Computed values

## YbThC2H2 (Cm)
r2SCAN meta-GGA results
total magnetic moment: 0.00 μB/formula unit

## NiCo2Ta (C2/m)
r2SCAN meta-GGA results
total magnetic moment: 1.31 μB/formula unit

## VKO3 (C2/c)
DFT (PBEsol) results
total magnetic moment: 0.00 μB/formula unit

## Cs2Se (Cmce)
rev-vdW-DF2 results
total magnetic moment: 0.00 μB/formula unit

## Ru3Sr3O13 (P-1)
r2SCAN meta-GGA results
remark: the magnetic order is undecided
total magnetic moment: 0.00 μB/formula unit

## LiPbI3 (R-3)
r2SCAN meta-GGA results
total magnetic moment: 0.00 μB/formula unit

## YZrGe (I4/mmm)
r2SCAN meta-GGA results
total magnetic moment: 0.74 μB/formula unit

## S2O2Cl5 (R3)
r²SCAN+rVV10 results
total magnetic moment: 0.00 μB/formula unit

## Cd2Ti3 (R-3m)
r2SCAN meta-GGA results
remark: another spin order may be lower
total magnetic moment: 2.31 μB/formula unit

## MoTaV2S8 (P-6m2)
DFT (PBEsol) results
remark: another spin order may be lower
total magnetic moment: 1.63 μB/formula unit

## Cu3NaO2 (Ibam)
r2SCAN meta-GGA results
total magnetic moment: 0.00 μB/formula unit

## V2HfPbO8 (I-4)
r²SCAN+U results
total magnetic moment: 0.00 μB/formula unit